With PBEsol, with HSE06's band energies, we obtain for Al3AsP2 (I-4m2) (carriers: electrons) a valley factor for conduction electrons of 2.5.